| Compound | Symmetry | Case | Theory | Result |
|---|---|---|---|---|
| Sc8AsP5S2 | Immm, No. 71 | - | HSEsol | volume per atom 18.1 Å^3/atom |
| Ca9Sn3Si4O16I8 | P1, No. 1 | - | r2SCAN+rVV10 | volume per atom 21.2 Å^3/atom |
| LiCu2 | Fd-3m, No. 227 | - | DFT-r2SCAN | D_calc 5.57 g/cm3; decomposition energy (negative if stable) -13 meV/atom; E_coh per atom 3.16 eV atom⁻¹; DOS(E_F) 0.32 per eV per atom |
| Sr3Ag2I8 | C2/m, No. 12 | - | r2SCAN+rVV10 | volume per atom 41.5 Å^3/atom |
| Ba(OH)I·4H2O | P-1, No. 2 | - | r2SCAN+rVV10 | exfoliation energy 30.7 meV/Å^2; energy of exfoliation 46 meV/atom; exfoliation energy without layer relaxation 53.2 meV/Å^2 |
| Ca2RhSbO6 | P2_1/c, No. 14 | - | DFT-r2SCAN | ω_LO,max 701 cm⁻¹ |
| Cu4TiSe4 | P-43m | temperature: 300, bands: hse06, carriers: electrons, doping: 19 | r2SCAN's bands fitted to HSE06's (with spin-orbit coupling) | HSE06+SOC band gap of the bands used 2.14 eV |
| BaRhAl9 | P6_3/mmc, No. 194 | - | DFT-r2SCAN | shear modulus μ 37.6 GPa; E-modulus 96.9 GPa; Poisson's ratio 0.29; D_calc 3.86 g/cm3; bulk modulus 73.3 GPa; elastic anisotropy (universal index) 1.0 |
| Ag2TeSeS2 | Cc, No. 9 | - | r2SCAN and r2SCAN+rVV10 | electronic dielectric constant 9.76; ε_0 − ε_∞ 5.03; refr. index 3.12; birefringence magnitude 0.208; normal-incidence reflectance below the band gap 0.265; electronic polarisability 25.1 Å³ per formula unit |
| chalcopyrite BeSiAs2 | - | As antisite on the Si site (AsSi), in the growth limit that most favours this defect | r2SCAN with HSE06 band edges | formation energy with the Fermi level at midgap 0.82 eV |
| Al3VO6 | C2/c | - | r2SCAN+U | D_calc 3.84 g/cm3; decomposition energy (negative if stable) 34 meV/atom |
| SrGeTeO6 | P312, No. 149 | - | DFT-r2SCAN | electron effective mass in the ab plane 0.44 m_0; effective mass of electrons along the crystallographic c axis 0.66 m_0 |